At the HSE level, a defect pair of C on the S site and a H interstitial (C_{S}–Hᵢ) in 2H-S₂W (remark: shallow levels aren't counted) shows an equilibrium charge state over the whole gap of -1 e.
According to HSE, Bi on Ge's site in diamond-cubic Ge (Fd-3m) (remark: shallow levels aren't counted) has an equilibrium charge state over the whole gap of 1 e.
At the HSE level, a defect pair of Cl on the O site and In on the Ga site (ClO–InGa) in beta-Ga₂O₃ (C2/m) (remark: shallow levels aren't counted) shows an equilibrium charge state over the whole gap of 1 e.